First-principles data

UI2F [R3m]
functional: r2SCAN+rVV10 shifted to the HSE06 gap
calculated offset of the absorption onset above the band gap: 0.27 eV
direct absorption onset at α = 10 μm⁻¹: 2.42 eV
α$_{dir}$(589 nm): 0.57 per μm
η$_{max}$ of an ideal 0.5 μm thick solar cell (direct transitions only): 16.8 %

Ta3Mn [P4/mmm]
functional: r2SCAN
Ta–Mn nearest-neighbor distance: 2.67 angstrom
distance between nearest tantalum atoms: 2.85 angstrom

ice VIII (H$_2$O)
functional: r2SCAN0
ΔE$_f$: -1.05 eV/atom
measured: H2O (ice I (hexagonal), P63/mmc): formation enthalpy -292.72 kJ/mol (273 K)

TiMg$_3$SrN$_4$ [I4$_1$/a], Nb$_\text{Ti}$
functional: HSE06
remark: further charges may be stable
(+/0) level relative to the valence band maximum: 3.18 eV
(+/0) level's depth below the conduction band minimum: 0.41 eV
(0/-) level relative to the valence band maximum: 3.36 eV
(0/-) level's depth below the conduction band minimum: 0.23 eV

NbRbB$_2$O$_6$ [Pmn2$_1$], mobile electrons
functional: r2SCAN with spin–orbit coupling
S (300 K, doping 1e+18 cm⁻³): -534 μV/K
S (300 K, doping 1e+19 cm⁻³): -339 μV/K
S (300 K, doping 1e+20 cm⁻³): -166 μV/K
S (300 K, doping 1e+21 cm⁻³): -63 μV/K

Rh$_3$InSr$_2$O$_8$ [R3m]
functional: PBEsol
remark: doubtful
average electronic part of the relative permittivity: 6.287
zero-frequency electronic refractive index (directional average): 2.507

WSeS [P-3m1], at 300 K
functional: r2SCAN+rVV10
phonon thermal conductivity (κ$_{ph}$): 55 W/(m·K)
lattice thermal conductivity κ$_l$ in the absence of isotopic disorder: 59 W/(m·K)
κ$_{ph}$ with boundary scattering for 100 nm grains: 19 W/(m·K)
lattice thermal diffusivity: 29 mm²/s
ρc_v: 1.90 MJ/(m³ K)
C$_v$-weighted anharmonic phonon linewidth as % of frequency: 0.18

HgSn$_4$PbSe$_6$ [P2/m], +1% biaxial strain in the (010) plane
functional: PBEsol
DOS within ~0.4 eV of E$_F$: 0.268 states/eV per atom
strain energy E$_s$: 1.236 meV/atom
average in-plane stress (σ$_{xx}$ + σ$_{yy}$)/2 (tensile > 0): 0.726 GPa